Computed values

| compound | space group | theory | volume of the conventional unit cell (Z = 4) [Å³] | volume per atom [Å³] |
|---|---|---|---|---|
| As4HfZr2 | I-42d | HSE06 | 534.7 | 19.10 |